orthorhombic platinum digermanide (110) deposited on cubic strontium fluoride (110) by r2SCAN+rVV10 -> smallest cross-interface atomic separation 2.26 Å, interface dipole barrier 1.57 eV
HfZnAl2 [I4/mmm] by AM05+SOC (remark: doubtful: it includes the strain energy of another functional's geometry) -> formation energy -0.23 eV/atom
SrYGaS4 [P21/m] by DFT (r2SCAN) -> ∂Eg/∂p -64.9 meV/GPa, calculated V(dE_g/dV) 2.69 eV, calculated rate of change of the minimum vertical gap with the natural logarithm of volume 1.13 eV, bulk modulus B 41.4 GPa
Ru3Si [P4/mmm] by DFT (PBEsol) -> V/N 12.9 Å3/atom
Ag2(HF)2(HF2)F2 [C2/c] by hybrid DFT (HSE06) -> magnitude of the largest Ag magnetic moment within atomic spheres 0.34 Bohr magnetons
HgNp(SO4)2 [P-3m1] by r2SCAN+rVV10 -> valence-band hole effective mass within the ab plane 4.1 m₀, hole effective mass along the c axis 5.6 m₀
Nb6Pd5Au [Immm] by DFT (r2SCAN) -> unscreened intraband plasma energy 5.97 eV, smallest principal value of unscreened ħω_p 5.91 eV, energy of the lowest-lying plasmon 12.79 eV, localized surface plasmon resonance quality factor −ε1/ε2 at 633 nm 0.74, solar absorptivity of the opaque material 33 %, daylight transmittance of a 10 nm film 24 %
BaRh2Sb2 [P4/nmm] by DFT (r2SCAN) -> average volume of barium atoms by Bader partitioning 24.8 Å³, average volume of rhodium atoms by Bader partitioning 21.8 Å³, average volume of antimony atoms by Bader partitioning 23.9 Å³